Computed values

Crystal & Symmetry & Method & Result \\
\hline
RbCu2IBr2 & No. 11 & r²SCAN+rVV10 & average atomic basin volume of rubidium from Bader analysis 28.3 Å3; average atomic basin volume of copper from Bader analysis 13.9 Å3; average atomic basin volume of iodine from Bader analysis 42.0 Å3; average atomic basin volume of bromine from Bader analysis 35.7 Å3 \\
HoB4 & P4/mbm & DFT-r2SCAN & average atomic basin volume of holmium from Bader analysis 14.5 Å3; average atomic basin volume of boron from Bader analysis 8.9 Å3 \\
barium strontium oxide BaSr2O3 & No. 71 & DFT-r2SCAN & average atomic basin volume of barium from Bader analysis 23.9 Å3; average atomic basin volume of strontium from Bader analysis 17.4 Å3; average atomic basin volume of oxygen from Bader analysis 17.5 Å3 \\
La-Pd-Ga compound La3Pd4Ga7 & No. 12 & DFT-r2SCAN & average atomic basin volume of lanthanum from Bader analysis 21.3 Å3; average atomic basin volume of palladium from Bader analysis 21.8 Å3; average atomic basin volume of gallium from Bader analysis 17.8 Å3 \\
barium yttrium copper telluride BaYCuTe3 & No. 11 & r²SCAN+rVV10 & average atomic basin volume of barium from Bader analysis 28.2 Å3; average atomic basin volume of yttrium from Bader analysis 16.2 Å3; average atomic basin volume of copper from Bader analysis 15.7 Å3; average atomic basin volume of tellurium from Bader analysis 43.9 Å3 \\
Bi5Ge2O12 & No. 12 & DFT-r2SCAN & average atomic basin volume of bismuth from Bader analysis 17.6 Å3; average atomic basin volume of germanium from Bader analysis 6.4 Å3; average atomic basin volume of oxygen from Bader analysis 13.6 Å3 \\
Sr2Ni3AgSb4 & P-4m2 & DFT-r2SCAN & average atomic basin volume of strontium from Bader analysis 18.9 Å3; average atomic basin volume of nickel from Bader analysis 16.6 Å3; average atomic basin volume of silver from Bader analysis 20.9 Å3; average atomic basin volume of antimony from Bader analysis 27.4 Å3 \\
nickel telluride Ni5Te & No. 12 & DFT-r2SCAN & average atomic basin volume of nickel from Bader analysis 10.9 Å3; average atomic basin volume of tellurium from Bader analysis 17.1 Å3 \\